monoclinic C$_7$H$_{10}$N$_2$O$_6$ (space group C2/c, no. 15) was studied in HSE06, where its calculated E$_g$ equals 6.34 eV.

Within DD-r2SCANH with spin-orbit coupling, monoclinic AuIr$_9$Zr$_8$Sc$_2$Sb$_{10}$ (space group Cm, no. 8) is found to have a calculated E$_g$ of 1.67 eV.

trigonal AlGeTe$_3$ (space group P$\bar{3}$1m, no. 162) (lattice fixed to that of AlSiTe$_3$) was studied in rVV10, where its calculated E$_g$ equals 0.65 eV.

Within HSE06, orthorhombic CdMg$_2$SeS$_2$ (space group Cmc2$_1$, no. 36) is found to have a calculated E$_g$ of 3.44 eV.